First-principles data

According to rigid-ion Morse (force field), magnesium zinc oxide (MgZnO2) [#122] has a unit cell volume of 190.2 Å³ and a number of formula units Z of 4.
At the r2SCAN+rVV10 level, AlB2-type MgB2 [P6/mmm] shows a unit cell volume of 28.56 Å³, a number of atoms in the cell of 3 and a volume per atom of 9.520 Å³.
At the SevenNet-0 (machine-learned potential) level, GdNiAl intermetallic [#189] shows a unit cell volume (9 atoms) of 167.0 Å³.
According to PET-OMat-S (machine-learned potential), strontium digallide [#191] has a unit cell volume of 79.09 Å³ and a number of formula units Z of 1.
According to r2SCAN+rVV10, LaP2O6F [#2] has a unit cell volume (20 atoms) of 273.8 Å³ and a volume per atom of 13.69 Å³.
According to HSE06, Ag2GeS3 [#36] has a unit cell volume of 542.8 Å³ and a number of formula units Z of 4.
According to r2SCAN, cesium lithium indium bromide (Cs3Li2In3Br12) [#6] has a unit cell volume of 648.2 Å³ and a number of atoms in the cell of 20.
At the PBEsol level, Ga3BNAs3 [#25] shows a unit cell volume of 136.6 Å³ and a number of formula units Z of 1.